Simulation summary

Compound, Symmetry, Method, Result
WSeS, No. 164, r2SCAN+rVV10, electric field gradient (EFG) V_zz at tungsten nuclei -16.8 ×10²¹ V/m²; (V_xx − V_yy)/V_zz at the W site 0.00; electric field gradient (EFG) V_zz at selenium nuclei -8.18 ×10²¹ V/m²; (V_xx − V_yy)/V_zz at the Se site 0.00; electric field gradient (EFG) V_zz at sulfur nuclei -4.85 ×10²¹ V/m²; (V_xx − V_yy)/V_zz at the S site 0.00
Sc3Al, Immm, r²SCAN, electric field gradient (EFG) V_zz at aluminum nuclei 0.53 ×10²¹ V/m²; (V_xx − V_yy)/V_zz at the Al site 0.28; Al NQCC (absolute value) 1.87 MHz; highest nuclear quadrupole resonance frequency of aluminum 0.554 MHz
C8H4BrNO3, No. 33, r2SCAN+rVV10, electric field gradient (EFG) V_zz at nitrogen nuclei -6.84 ×10²¹ V/m²; (V_xx − V_yy)/V_zz at the N site 0.47; N NQCC (absolute value) 3.38 MHz; highest nuclear quadrupole resonance frequency of nitrogen 2.93 MHz; electric field gradient (EFG) V_zz at bromine nuclei 75.9 ×10²¹ V/m²; (V_xx − V_yy)/V_zz at the Br site 0.12
Y3NiAlS7, No. 173, r²SCAN, electric field gradient (EFG) V_zz at aluminum nuclei -0.20 ×10²¹ V/m²; (V_xx − V_yy)/V_zz at the Al site 0.00; Al NQCC (absolute value) 0.715 MHz; highest nuclear quadrupole resonance frequency of aluminum 0.215 MHz
V2WO6, No. 136, r2SCAN+U, electric field gradient (EFG) V_zz at vanadium nuclei -6.86 ×10²¹ V/m²; (V_xx − V_yy)/V_zz at the V site 0.20; V NQCC (absolute value) 8.62 MHz; highest nuclear quadrupole resonance frequency of vanadium 1.84 MHz; electric field gradient (EFG) V_zz at tungsten nuclei -9.30 ×10²¹ V/m²; (V_xx − V_yy)/V_zz at the W site 0.83
BaRh3As2, No. 12, r²SCAN, electric field gradient (EFG) V_zz at barium nuclei -9.23 ×10²¹ V/m²; (V_xx − V_yy)/V_zz at the Ba site 0.18; Ba NQCC (absolute value) 52.7 MHz; highest nuclear quadrupole resonance frequency of barium 26.5 MHz
Ba3AlSb2O9, No. 164, r²SCAN, electric field gradient (EFG) V_zz at aluminum nuclei -0.10 ×10²¹ V/m²; (V_xx − V_yy)/V_zz at the Al site 0.00; Al NQCC (absolute value) 0.344 MHz; highest nuclear quadrupole resonance frequency of aluminum 0.103 MHz; electric field gradient (EFG) V_zz at antimony nuclei -1.29 ×10²¹ V/m²; (V_xx − V_yy)/V_zz at the Sb site 0.00
GeSeBr, No. 12, r2SCAN+rVV10, electric field gradient (EFG) V_zz at germanium nuclei -5.58 ×10²¹ V/m²; (V_xx − V_yy)/V_zz at the Ge site 0.49; Ge NQCC (absolute value) 26.4 MHz; highest nuclear quadrupole resonance frequency of germanium 4.32 MHz; electric field gradient (EFG) V_zz at selenium nuclei -43.1 ×10²¹ V/m²; (V_xx − V_yy)/V_zz at the Se site 0.37
ScCoAs, No. 62, r²SCAN, electric field gradient (EFG) V_zz at scandium nuclei -1.52 ×10²¹ V/m²; (V_xx − V_yy)/V_zz at the Sc site 0.42; Sc NQCC (absolute value) 8.06 MHz; highest nuclear quadrupole resonance frequency of scandium 1.70 MHz; electric field gradient (EFG) V_zz at cobalt nuclei 4.44 ×10²¹ V/m²; (V_xx − V_yy)/V_zz at the Co site 0.66
CaScCu2Si2, No. 164, r²SCAN, electric field gradient (EFG) V_zz at calcium nuclei -1.25 ×10²¹ V/m²; (V_xx − V_yy)/V_zz at the Ca site 0.00; Ca NQCC (absolute value) 1.24 MHz; highest nuclear quadrupole resonance frequency of calcium 0.265 MHz; electric field gradient (EFG) V_zz at scandium nuclei 1.27 ×10²¹ V/m²; (V_xx − V_yy)/V_zz at the Sc site 0.00
K3BiPu2S6, No. 12, r2SCAN+rVV10, electric field gradient (EFG) V_zz at bismuth nuclei -7.11 ×10²¹ V/m²; (V_xx − V_yy)/V_zz at the Bi site 0.04; Bi NQCC (absolute value) 72.6 MHz; highest nuclear quadrupole resonance frequency of bismuth 12.1 MHz
Ti5MoMn4, No. 123, r²SCAN, electric field gradient (EFG) V_zz at molybdenum nuclei 3.79 ×10²¹ V/m²; (V_xx − V_yy)/V_zz at the Mo site 0.00; Mo NQCC (absolute value) 2.02 MHz; highest nuclear quadrupole resonance frequency of molybdenum 0.605 MHz
Sr3Co4Ge4, No. 217, r²SCAN, electric field gradient (EFG) V_zz at strontium nuclei -13.0 ×10²¹ V/m²; (V_xx − V_yy)/V_zz at the Sr site 0.00; Sr NQCC (absolute value) 95.9 MHz; highest nuclear quadrupole resonance frequency of strontium 16.0 MHz; electric field gradient (EFG) V_zz at cobalt nuclei 2.08 ×10²¹ V/m²; (V_xx − V_yy)/V_zz at the Co site 0.00
CaEu(CN2)Br2, No. 8, r²SCAN, electric field gradient (EFG) V_zz at calcium nuclei 1.35 ×10²¹ V/m²; (V_xx − V_yy)/V_zz at the Ca site 0.87; Ca NQCC (absolute value) 1.34 MHz; highest nuclear quadrupole resonance frequency of calcium 0.263 MHz; electric field gradient (EFG) V_zz at europium nuclei -3.51 ×10²¹ V/m²; (V_xx − V_yy)/V_zz at the Eu site 0.96
NaFeF3, No. 63, r2SCAN+U, electric field gradient (EFG) V_zz at sodium nuclei 0.23 ×10²¹ V/m²; (V_xx − V_yy)/V_zz at the Na site 0.75; Na NQCC (absolute value) 0.572 MHz; highest nuclear quadrupole resonance frequency of sodium 0.311 MHz; electric field gradient (EFG) V_zz at iron nuclei 17.9 ×10²¹ V/m²; (V_xx − V_yy)/V_zz at the Fe site 0.53
Y3RhPt2InGe2, Amm2, r²SCAN, electric field gradient (EFG) V_zz at rhodium nuclei 7.83 ×10²¹ V/m²; electric field gradient (EFG) V_zz at indium nuclei -5.02 ×10²¹ V/m²; (V_xx − V_yy)/V_zz at the In site 0.55; In NQCC (absolute value) 93.7 MHz; highest nuclear quadrupole resonance frequency of indium 15.2 MHz
SrNb(PO4)2, No. 12, r²SCAN, electric field gradient (EFG) V_zz at strontium nuclei -7.10 ×10²¹ V/m²; (V_xx − V_yy)/V_zz at the Sr site 0.56; Sr NQCC (absolute value) 52.4 MHz; highest nuclear quadrupole resonance frequency of strontium 8.50 MHz; electric field gradient (EFG) V_zz at niobium nuclei -9.51 ×10²¹ V/m²; (V_xx − V_yy)/V_zz at the Nb site 0.53
WTeO6, No. 148, r²SCAN, electric field gradient (EFG) V_zz at tungsten nuclei -3.19 ×10²¹ V/m²; (V_xx − V_yy)/V_zz at the W site 0.00; electric field gradient (EFG) V_zz at tellurium nuclei -1.38 ×10²¹ V/m²; (V_xx − V_yy)/V_zz at the Te site 0.00; electric field gradient (EFG) V_zz at oxygen nuclei 11.8 ×10²¹ V/m²; (V_xx − V_yy)/V_zz at the O site 0.04
Sc2AlB6, No. 191, r²SCAN, electric field gradient (EFG) V_zz at scandium nuclei 0.77 ×10²¹ V/m²; (V_xx − V_yy)/V_zz at the Sc site 0.00; Sc NQCC (absolute value) 4.09 MHz; highest nuclear quadrupole resonance frequency of scandium 0.876 MHz; electric field gradient (EFG) V_zz at aluminum nuclei 0.94 ×10²¹ V/m²; (V_xx − V_yy)/V_zz at the Al site 0.00
C6H4CdN4S2, P21/m, r2SCAN+rVV10, electric field gradient (EFG) V_zz at cadmium nuclei 6.03 ×10²¹ V/m²; (V_xx − V_yy)/V_zz at the Cd site 0.74; electric field gradient (EFG) V_zz at sulfur nuclei 20.7 ×10²¹ V/m²; (V_xx − V_yy)/V_zz at the S site 0.23; S NQCC (absolute value) 34.8 MHz; highest nuclear quadrupole resonance frequency of sulfur 17.6 MHz
Cd(NO3)(OH)·H2O, No. 61, r2SCAN+rVV10, electric field gradient (EFG) V_zz at cadmium nuclei -15.7 ×10²¹ V/m²; (V_xx − V_yy)/V_zz at the Cd site 0.49; electric field gradient (EFG) V_zz at nitrogen nuclei 0.47 ×10²¹ V/m²; (V_xx − V_yy)/V_zz at the N site 0.28; N NQCC (absolute value) 0.231 MHz; highest nuclear quadrupole resonance frequency of nitrogen 0.190 MHz
CaLa2F8, No. 12, r²SCAN, electric field gradient (EFG) V_zz at calcium nuclei -2.43 ×10²¹ V/m²; (V_xx − V_yy)/V_zz at the Ca site 0.81; Ca NQCC (absolute value) 2.39 MHz; highest nuclear quadrupole resonance frequency of calcium 0.477 MHz; electric field gradient (EFG) V_zz at lanthanum nuclei 8.17 ×10²¹ V/m²; (V_xx − V_yy)/V_zz at the La site 0.22
Sc5BTe4, No. 87, r²SCAN, electric field gradient (EFG) V_zz at boron nuclei 0.93 ×10²¹ V/m²; (V_xx − V_yy)/V_zz at the B site 0.00; B NQCC (absolute value) 0.917 MHz; highest nuclear quadrupole resonance frequency of boron 0.458 MHz; electric field gradient (EFG) V_zz at tellurium nuclei 4.97 ×10²¹ V/m²; (V_xx − V_yy)/V_zz at the Te site 0.04
boron carbide (B13C2), -, r²SCAN, electric field gradient (EFG) V_zz at carbon nuclei -1.16 ×10²¹ V/m²; (V_xx − V_yy)/V_zz at the C site 0.00
Ba2NiRh2, No. 71, r²SCAN, electric field gradient (EFG) V_zz at barium nuclei -12.4 ×10²¹ V/m²; (V_xx − V_yy)/V_zz at the Ba site 0.44; Ba NQCC (absolute value) 70.5 MHz; highest nuclear quadrupole resonance frequency of barium 36.4 MHz; electric field gradient (EFG) V_zz at nickel nuclei 3.15 ×10²¹ V/m²; (V_xx − V_yy)/V_zz at the Ni site 0.88
AuZn4Ga, No. 74, r²SCAN, electric field gradient (EFG) V_zz at gallium nuclei -9.18 ×10²¹ V/m²; (V_xx − V_yy)/V_zz at the Ga site 0.09; Ga NQCC (absolute value) 38.0 MHz; highest nuclear quadrupole resonance frequency of gallium 19.0 MHz
LaRh3Ge2, No. 74, r²SCAN, electric field gradient (EFG) V_zz at lanthanum nuclei 14.5 ×10²¹ V/m²; (V_xx − V_yy)/V_zz at the La site 0.24; La NQCC (absolute value) 72.0 MHz; highest nuclear quadrupole resonance frequency of lanthanum 15.3 MHz; electric field gradient (EFG) V_zz at germanium nuclei -7.90 ×10²¹ V/m²; (V_xx − V_yy)/V_zz at the Ge site 0.89
Cr2Fe5, No. 139, r²SCAN, electric field gradient (EFG) V_zz at chromium nuclei 0.03 ×10²¹ V/m²
CsRbIn2Br8, No. 82, r2SCAN+rVV10, electric field gradient (EFG) V_zz at cesium nuclei 0.159 ×10²¹ V/m²; (V_xx − V_yy)/V_zz at the Cs site 0.00; Cs NQCC (absolute value) 0.013 MHz; highest nuclear quadrupole resonance frequency of cesium 0.003 MHz; electric field gradient (EFG) V_zz at rubidium nuclei 0.37 ×10²¹ V/m²; (V_xx − V_yy)/V_zz at the Rb site 0.00
K2HgTeSe, No. 11, r2SCAN+rVV10, electric field gradient (EFG) V_zz at tellurium nuclei 29.6 ×10²¹ V/m²; (V_xx − V_yy)/V_zz at the Te site 0.81; electric field gradient (EFG) V_zz at selenium nuclei 34.6 ×10²¹ V/m²; (V_xx − V_yy)/V_zz at the Se site 0.24
Ra2CrN3, No. 2, r²SCAN, electric field gradient (EFG) V_zz at chromium nuclei 4.67 ×10²¹ V/m²; (V_xx − V_yy)/V_zz at the Cr site 0.91; Cr NQCC (absolute value) 17.0 MHz; highest nuclear quadrupole resonance frequency of chromium 9.56 MHz
Ti2MnNiPt2Ga2, No. 115, r²SCAN, electric field gradient (EFG) V_zz at gallium nuclei 4.33 ×10²¹ V/m²; (V_xx − V_yy)/V_zz at the Ga site 0.64; Ga NQCC (absolute value) 17.9 MHz; highest nuclear quadrupole resonance frequency of gallium 9.55 MHz